First-principles data

- (110) Pt₂PdMg₈ surface [Immm, orthorhombic]: r2SCAN meta-GGA E_surf 0.99 J/m2
- MnGa(001)/NaMgAs(001): r2SCAN+rVV10 shortest nearest-neighbour distance across the interface 2.94 Å
- PdTa [P4/nmm, tetragonal], substitutional zirconium impurity at the tantalum site, 1 in every 16 substituted: HSE06 hybrid DFT substitution energy -0.59 eV
- Ca2GeSiN4 [I-4], N vacancy: DD-RSH-CAM acceptor ionization energy (1-/0) 3.79 eV, (1-/0) CTL below the CBM 1.77 eV
- Ni₅Co [Cmmm, orthorhombic]: vdW-DF-cx magnetic moment 0.80 μB per atom
- TaMo3 [P4/mmm]: r2SCAN meta-GGA atomic volume 16.1 Å^3/atom
- AlGaMgTe₄ [I4̄, tetragonal]: HSE06 with spin–orbit coupling thermoelectric power of the undoped crystal parallel to the a axis at 900 K -349 μV/K, thermopower S (undoped, c direction, 900 K) -381 μV/K
- TbLiGe [P6̄2m, hexagonal]: r2SCAN meta-GGA N_5d(EF) of Tb in states/(eV·Tb atom) 0.052, N_4s(EF) of Ge in states/(eV·Ge atom) 0.00, N_4p(EF) of Ge in states/(eV·Ge atom) 0.053